First-principles data

CaCu₂InS₄ (I4̄2m) | r²SCAN+D3(BJ) | unit cell volume (Z = 2) 311.3 Å³ | volume per atom 19.45 Å³
Co₆BSnPb (F4̄3m) | BEEF-vdW | cell volume V 448.5 Å³ | number of atoms in the cell 36 | volume per atom 12.46 Å³
Co₃RhAl₄ (P4/mmm) | r2SCAN meta-GGA | cell volume (8 atoms) 94.80 Å³ | volume per atom 11.85 Å³
K₃AgCu₂Br₈ (P3̄m1) | r²SCAN+rVV10 | conventional cell volume (14 atoms) 424.6 Å³ | volume per atom 30.33 Å³